{"formula": "indium gallium aluminum phosphide (InGa₂AlP₄)", "sg": "I-42m, #121", "xc": "PET-OMat-S (machine-learned potential)", "unit-cell volume [Å³]": 354.3, "number of formula units Z": 2, "volume per atom [Å³]": 22.14}
{"formula": "hafnium titanium carbide (HfTi₂C₃)", "sg": "P3m1, #156", "xc": "MS1", "unit-cell volume (Z = 2) [Å³]": 157.0}
{"formula": "calcium lanthanum oxide (CaLa₂O₄)", "sg": "Fd-3m, #227", "xc": "r2SCAN", "unit-cell volume (Z = 8) [Å³]": 1044, "volume per atom [Å³]": 18.63}
{"formula": "rock salt barium sulfide", "xc": "HSE06", "unit-cell volume [Å³]": 263.2, "number of formula units Z": 4, "volume per atom [Å³]": 32.90}
{"formula": "KSnBr₃ (potassium tin tribromide)", "sg": "R3c, #161", "xc": "HSE06", "unit-cell volume (hexagonal axes) [Å³]": 1216, "number of formula units Z": 6, "volume per atom [Å³]": 40.54}
{"formula": "C15 ScIr₂", "xc": "PBE0", "unit-cell volume (Z = 8) [Å³]": 395.5}
{"formula": "ordered CdTe₀.₅S₀.₅", "sg": "Cm, #8", "xc": "PBE", "unit-cell volume [Å³]": 489.6, "number of atoms in the cell": 16}
{"formula": "iridium oxide (Ir₄O)", "sg": "Pm-3m, #221", "xc": "r2SCAN", "unit-cell volume [Å³]": 68.10, "number of formula units Z": 1}
{"formula": "Nb-V-Bi compound Nb₂VBi", "sg": "P4/mmm, #123", "xc": "HSEsol+SOC", "unit-cell volume [Å³]": 71.44, "number of atoms in the cell": 4}
{"formula": "cesium iron arsenide (CsFe₂As₂)", "sg": "I4/mmm, #139", "xc": "r2SCAN", "unit-cell volume (10 atoms) [Å³]": 243.2}
{"formula": "ordered Hf₀.₅Ti₀.₅Zr₂Si₂", "sg": "P4/m, #83", "xc": "r2SCAN+SOC", "unit-cell volume (10 atoms) [Å³]": 180.8, "volume per atom [Å³]": 18.08}
{"formula": "Hg₂SiTe₄", "sg": "I-4, #82", "xc": "r2SCAN+rVV10", "unit-cell volume [Å³]": 448.7, "number of formula units Z": 2}
{"formula": "AlBP2", "sg": "P-3m1", "xc": "PBE+D3(BJ)", "unit-cell volume (Z = 2) [Å³]": 120.0}
{"formula": "chalcopyrite magnesium silicon arsenide", "sg": "I-42d, #122", "xc": "PBEsol", "unit-cell volume (Z = 4) [Å³]": 374.1}
{"formula": "cesium niobium telluride (CsNbTe₃)", "sg": "P6₃mc, #186", "xc": "r2SCAN", "unit-cell volume [Å³]": 375.9, "number of formula units Z": 2, "volume per atom [Å³]": 37.59}
{"formula": "α-pentatantalum trisilicide", "xc": "r2SCANh", "unit-cell volume (32 atoms) [Å³]": 503.0}